Simulation summary

the RPA on a reaction (on r²SCAN's orbitals) gives YAsS₄ in P1̄, triclinic a ΔE_RPA for loss of S(s) of -0.40 eV per S atom.